Sb2S2Te, atomically thin sheet by LDA (VWN) -> calculated band gap E_g 1.0 eV
orthorhombic Ca4GaSi3 (Pmm2) by r2SCAN+rVV10 -> calculated band gap E_g 0.0 eV
trigonal Hf3VAl2C2 (P3m1) by r2SCAN+SOC -> calculated band gap E_g 0.0 eV
triclinic CsRb3As4H4 (P1) by HSE06 -> calculated band gap E_g 1.0 eV
trigonal KNiIr2S6 (P-31m) by r2SCAN -> calculated band gap E_g 0.0 eV
tetragonal Mn2CoSi (I4/mmm) by r2SCAN -> calculated band gap E_g 0.0 eV
tetragonal Ru3RhAl4 (110) surface (P4/mmm), 4.2 Å thick layer by r2SCAN -> calculated band gap E_g 0.0 eV
monoclinic Na(NH3)2Br (C2/c) by r2SCAN+rVV10 -> calculated band gap E_g 4.5 eV
tetragonal Ca3Ni4B4N3 (I4/mmm) by r2SCAN -> calculated band gap E_g 0.0 eV
tetragonal Sr5Au2O8 (I4/mmm) by HSE06 -> calculated band gap E_g 3.0 eV
crocoite (lead chromate) by r2SCAN0 -> calculated band gap E_g 3.9 eV [measured: band gap = 2.3 eV]
Ca2SiO4 (Pna21) by HSE06 -> calculated band gap E_g 6.1 eV